Calculated properties

Ac5RuS4 (C2/m) by r2SCAN meta-GGA => cell volume (Z = 4) 1175 Å³, volume per atom 29.38 Å³
Cu₃AsSe₄ (Pmn2₁) by r2SCAN meta-GGA => cell volume (16 atoms) 341.4 Å³
SnCdAg₂Se₄ (Fmm2) by r2SCAN-L => cell volume 912.2 Å³, number of formula units Z 4
HgGdCsSe₃ (Cmcm) by revPBE+D3 => cell volume 742.6 Å³, number of formula units Z 4, volume per atom 30.94 Å³